At the RPA@r2SCAN level, Ta2Si3Ge [Amm2] shows an excess enthalpy over a mechanical mixture of I4/mmm TaGe2 and I4/mmm TaSi2 of 8.866 meV atom⁻¹.